* OCl2 [I41/amd, #141]: rVV10 unit cell volume (Z = 8) 496.6 Å³, volume per atom 20.69 Å³
* Cr2O3 [R-3c]: revPBE+D3 cell volume V (hexagonal axes) 287.7 Å³, number of atoms in the cell 30
* Zr2Nb2B3 [C2/m]: DFT-r2SCAN unit-cell volume (Z = 2) 212.3 Å³, volume per atom 15.16 Å³
* AgScSe2 [P-3m1, #164]: HSE06+D3 unit-cell volume 82.76 Å³, number of formula units Z 1, volume per atom 20.69 Å³
* Ta4Cr3 [P6/mmm, #191]: DFT-r2SCAN volume of the conventional unit cell (7 atoms) 107.4 Å³
* SmNb2N4 [Pnma]: DFT-r2SCAN unit cell volume (Z = 4) 337.7 Å³
* TaNbMn [Imma, #74]: DFT-r2SCAN (remark: doubtful) unit-cell volume (Z = 4) 194.3 Å³, volume per atom 16.19 Å³
* CaAl [Cmcm, #63]: DFT-r2SCAN volume of the unit cell 219.2 Å³, number of formula units Z 4, volume per atom 27.40 Å³